## barium tungsten oxide Ba3W2O9 (R-3c), C_O center, Wyckoff site 36f, x = -0.0, y = 0.16, z = 0.09, optimal growth conditions for forming this defect
r2SCAN with HSE06 band edges results
remark: further charges may be stable
formation energy with Fermi level at valence band top (charge 0): 4.78 eV
formation energy with Fermi level at valence band top (charge -1): 7.71 eV
formation energy with Fermi level at valence band top (charge -2): 10.74 eV

## magnesium tin oxide MgSn2O3 (Pnma), In_Sn center, Wyckoff 4c, x = 0.27, y = 0.25, z = 0.5, in the chemical potential limit that most favors the defect
r2SCAN with HSE06 band edges results
remark: further charges may be stable
formation energy with Fermi level at valence band top (charge 0): 0.79 eV
formation energy with Fermi level at valence band top (charge -1): 1.22 eV